Simulation summary

Crystal & Space group & Case & Functional & Remark & Result \\
\hline
Zn/InAlP2(001) & - & - & r2SCAN with HSE06 band edges & this method failed a lab check: a barrier's change between two contacts on one III–V crystal; this method failed a lab check: a barrier's change between two nitrides or other such compounds on Si or Ge & n-type Schottky barrier 1.16 eV; p-type Schottky barrier 1.07 eV \\
cubic Ba2ScZrSe6 & No. 225 & - & r2SCAN+rVV10 & - & cell volume per atom 28.4 Å³/atom \\
NbOsBi & F-43m & on the lattice of NbOsSb & PBEsol & - & calculated minimum vertical band gap 1.528 eV \\
BaPtCl6 & C2/c & Fe on Pt's site & HSE06 & - & donor level (+/0) above E_v 0.07 eV; donor level (+/0) below E_c 3.03 eV; acceptor level (0/-) above E_v 0.87 eV; acceptor level (0/-) below E_c 2.23 eV \\
HfCuSn & P63/mmc & - & PBEsol & - & cell volume per atom 17.7 Å³/atom \\
orthorhombic NbPd2 & No. 71 & (100) plane strained biaxially by -2% & PET-OMat-S (machine-learned potential) & - & wavenumber of the lowest-lying optical phonon at the Brillouin zone centre (negative if imaginary) 136.0 cm⁻¹ \\
hexagonal Rb3EuSi2O7 & No. 194 & - & r2SCAN & - & electron effective mass m* 9.50 m₀ \\
rhombohedral Cd2ScIn3O8 & No. 166 & - & MACE-MPA-0+D3(BJ) (machine-learned potential) & - & cell volume per atom 13.9 Å³/atom \\
tetragonal NbAg5 & No. 123 & - & PBEsol & - & formation energy 0.09 eV per atom \\
langasite-type La3Zn3SbSi2O14 & - & - & r2SCAN & has imaginary modes; without LO-TO splitting & top zone-centre optical mode 937 cm⁻¹ \\
monoclinic In6Ga & No. 12 & - & r2SCAN & - & plasma frequency 8.79 eV; root-mean-square Fermi velocity 12.7 ×10⁵ m/s; ρ·λ 8.54 ×10⁻¹⁶ Ω m²; min. plasma freq. 8.34 eV; maximum plasma energy ħω_p 9.12 eV; resistivity–mean free path product along the best axis 8.07 ×10⁻¹⁶ Ω m² \\
cubic MgCd3Te4(110) slab & No. 215 & outermost layer MgCdTe2, subsurface Cd2Te2, from the bulk band edges & r2SCAN+rVV10 & - & surface ionization energy 5.67 eV \\